Calculated properties

crystal & space group & system & functional & remark & result \\
\hline
cubic TiFe$_4$Ir & F$\bar{4}$3m, #216 & uniaxial [001] strain of +2.4% & rVV10 & - & net magnetic moment μ 1.21 Bohr magnetons per atom \\
Cr4CoIr3 & I4/mmm & - & r2SCAN & - & quadrupole asymmetry parameter for chromium 0.90; magnitude of e²qQ/h at the Cr site 3.33 MHz; frequency of the uppermost Cr NQR line 1.87 MHz; cobalt electric field gradient (V$_{zz}$) -3.75 ×10²¹ V/m² \\
tetragonal Ti$_2$HfSb & P4/mmm, #123 & in the Ti$_2$NbSb lattice & HSE06 & - & calculated bandgap energy 0.00 eV \\
Ba2Mg3AuSn4 & P-4m2 & - & r2SCAN & - & colour parameter L* 75; color coordinate a* -2; b* -8; CIELAB chroma 8 \\
RuNi4Al5 & P4/mmm & (110) surface, 4.1 Å film & r²SCAN+rVV10 & - & surface energy σ 2.17 J/m² \\
trigonal HgZn$_5$S$_6$ & P3m1, #156 & point defect Cl$_{\mathrm{S}}$ (site 5 of 6), substituted fraction x = 1/24 & BEEF-vdW & doubtful: the moment doesn't fit the electron count, so bands are partly filled on this k-mesh & total spin magnetic moment of the cell 0.543 μB; largest local spin magnetic moment μ$_{spin}$ 0.028 μB \\
monoclinic CoPt$_2$PdSi$_4$ & Pm, #6 & - & PBEsol & doubtful: the average over energy may be far from the value at the Fermi level itself, and can even change the other way & DOS within ~0.2 eV of E$_F$ 0.253 states/eV per atom \\
ZnTe & - & P$_{\mathrm{Te}}$–N$_{\mathrm{Te}}$ center & HSE06 & the host may rearrange around N_Te–P_Te(+2); another spin is within 0.1 eV & total magnetic moment in charge state +2 2 μB \\
freieslebenite (AgPbSbS$_3$) & - & - & r2SCAN & - & Sb–S nearest-neighbor distance 2.46 Å; Ag–S nearest-neighbor distance 2.59 Å; Pb–S nearest-neighbor distance 2.87 Å \\
tetragonal ScPt$_2$ & I4/mmm, #139 & - & MS-B86bl & - & DOS within ~0.2 eV of E$_F$ 0.712 states/eV per atom; ⟨v$_F$⟩ 3.288 10⁵ m/s \\
tetragonal RbMgCuTe$_2$ & I$\bar{4}$m2, #119 & uniaxial [110] strain of +3% & HSE06 & - & V/N 30.9 Å³ per atom \\
orthorhombic Ba$_2$CaF$_6$ & Immm, #71 & point defect K$_{\mathrm{Ba}}$, under the most favorable growth conditions for the defect & r²SCAN with HSE06 band edges & further charges may be stable & defect formation energy of the 0 charge state for E$_F$ at the valence band edge 0.95 eV; defect formation energy of the -1 charge state for E$_F$ at the valence band edge 2.50 eV \\
La2SnSi & Amm2 & - & r2SCAN & - & shortest Si–Si bond length 2.52 Å; shortest Sn–Sn bond length 2.87 Å; La–Si nearest-neighbor distance 3.15 Å; La–Sn nearest-neighbor distance 3.23 Å \\
tetragonal Fe$_2$CoPd & I4/mmm, #139 & - & PBEsol+DMFT & - & maximum long-time d-shell magnetic moment in the paramagnetic phase 2.294 μB; max. instantaneous d moment 2.629 μB \\
tetragonal LaCoSi & P4/nmm, #129 & - & SevenNet-0 (machine-learned potential) & - & lowest optical phonon frequency at Γ (imaginary shown as negative) 73.35 1/cm \\
trigonal Hf$_3$S$_2$Se$_3$Te & P3m1, #156 & - & HSE06+D3(BJ) & - & lowest optical phonon frequency at Γ (imaginary shown as negative) 23.07 1/cm \\
P$\bar{3}$1m SrSb$_2$O$_6$ (11$\bar{2}$0) on P2$_1$/m ZrSe$_3$ (001) & - & - & r²SCAN+rVV10 with HSE06 band edges & - & VBO (SrSb$_2$O$_6$ − ZrSe$_3$) -2.54 eV; CBO (SrSb$_2$O$_6$ − ZrSe$_3$) 1.37 eV \\
Ca2RuGaN & P4/mmm & - & r2SCAN & - & nitrogen electric field gradient (V$_{zz}$) -4.46 ×10²¹ V/m²; quadrupole asymmetry parameter for nitrogen 0.00; magnitude of e²qQ/h at the N site 2.20 MHz; frequency of the uppermost N NQR line 1.65 MHz \\
monoclinic Cu(C$_4$H$_4$N$_2$)(SCN) & P2$_1$, #4 & - & r²SCAN+SOC & - & undoped Seebeck coefficient α at 900 K (scattering rate ∝ DOS) 874 μV K⁻¹ \\
orthorhombic Mg$_2$PN$_3$ & Cmc2$_1$, #36 & - & an optimally tuned hybrid (PBE-based) & - & min. direct gap minus E$_g$ (optimally tuned hybrid DFT) 0.73 eV; optimally tuned short-range exact-exchange fraction 28.9 %; Wannier spread Ω of the orbital used for tuning 1.32 Å² \\
rhombohedral Ba$_3$Y$_3$ScSe$_8$ & R$\bar{3}$m, #166 & - & r²SCAN+rVV10 & - & width of the hyperbolic region 0.00 eV; mean imaginary dielectric constant ε₂ due to interband transitions at wavelengths of 800 to 2500 nm 2.0 \\
double perovskite Ca$_3$WO$_6$ & - & - & r2SCAN & - & ε$_∞$ 4.04; lattice contribution to the static dielectric constant 19.9; n 2.01; n$_{max}$ − n$_{min}$ 0.038; electronic zero-frequency reflectivity R(0) 0.113; electronic polarizability α$_e$ 15.4 Å³ per formula unit \\
monoclinic Sc$_4$CoNi & C2/c, #15 & - & r2SCAN & - & net magnetic moment μ 0.00 Bohr magnetons per atom \\
monoclinic RbZn$_4$(BO$_3$)$_3$ & P2/c, #13 & - & r2SCAN & - & calculated direct band gap deformation potential ∂E$_g$,dir/∂ln V -1.65 eV; bulk modulus 53.6 GPa \\
monoclinic Ca$_3$AuSb & P2$_1$/m, #11 & - & r²SCAN+rVV10 & - & calculated bandgap energy 0.00 eV \\
Ru (0001) in contact with TiN (110) (rock salt structure) & - & - & r²SCAN+rVV10 & - & ideal work of separation 4.17 J/m²; interfacial work of adhesion (bounded above by 2γ of the metal) 4.17 J/m²; angle of contact 73.4 degrees; interfacial separation 2.00 Å \\
monoclinic ordered Ba$_{2.5}$Ca$_{0.5}$Au$_2$ & C2/m, #12 & - & r2SCAN & - & mean Bader charge on barium atoms 0.91 e; mean Bader charge on calcium atoms 1.43 e; mean Bader charge on gold atoms -1.49 e \\
TaPdPt3 & C2/c & - & r2SCAN & - & DOS at the Fermi level (SOC included) 0.69 per eV per atom \\
trigonal Sn$_2$TeMoS$_8$ & P3m1, #156 & - & r²SCAN+rVV10 & - & lowest optical phonon frequency at Γ (imaginary shown as negative) -82.54 1/cm \\
Ba6Y2Co4O15 & P2/c & - & r²SCAN+U & - & B$_0$ 92 GPa \\
FeB-type YNi & - & - & LAK & - & formation energy -0.26 eV/atom \\
trigonal CoNiV$_2$P$_4$ & P$\bar{3}$m1, #164 & - & RPA@r²SCAN & - & formation energy -0.59 eV/atom \\